Calculated properties

crystal & symmetry & system & theory & remark & result \\
\hline
Mg2CdHg4S7 & R3m, rhombohedral & +1.5% equibiaxial strain in (0001), other strain components zero & PET-MAD-S 1.6+D3(BJ) (machine-learned potential) & - & frequency of the lowest Γ-point optical mode (negative values denote imaginary frequencies) 16.64 1/cm \\
Hf4Cu2Zn5 & P2/m, monoclinic & - & r2SCAN & - & volume per atom 17 Å³ per atom \\
τ-Ni21Sn2B6 & - & - & r2SCAN & - & shear modulus μ 86.7 GPa; Young's modulus 232 GPa; Poisson ratio 0.34; density ρ 8.84 g/cm³; B 236 GPa; elastic anisotropy (universal index) 0.05 \\
Mg4CuZn & I422, tetragonal & - & r2SCAN & - & optical reflectivity R at 450 nm 82 %; optical reflectivity R at 550 nm 84 %; optical reflectivity R at 633 nm 86 %; optical reflectivity R at 650 nm 86 % \\
BaB3C2N & Amm2, orthorhombic & - & r2SCAN & - & density ρ 3.66 g/cm³; atomization energy per atom 6.45 eV per atom; total density of states (TDOS) at EF 0.012 per eV per atom \\
NbIr5Ga4 & P4/mmm, tetragonal & - & r2SCAN & - & elastic stiffness C11 412 GPa; elastic stiffness C12 142 GPa; elastic stiffness C13 215 GPa; elastic stiffness C33 336 GPa; elastic stiffness C44 105 GPa; elastic stiffness C66 93.7 GPa \\
CdZn3S4 & P-4m2, tetragonal & at the lattice parameters of CdZn3Se4 & r2SCAN & without LO-TO splitting & ω_max(Γ) 277 1/cm \\
Sc2IrPd3Sn4 & P-4m2 & - & r2SCAN & - & ε2 at 0.5 eV excluding the intraband (Drude) term 41; ε2 at 0.75 eV excluding the intraband (Drude) term 39; ε2 at 1 eV excluding the intraband (Drude) term 35; ε2 at 1.25 eV excluding the intraband (Drude) term 37; ε2 at 1.5 eV excluding the intraband (Drude) term 28; ε2 at 2 eV excluding the intraband (Drude) term 19 \\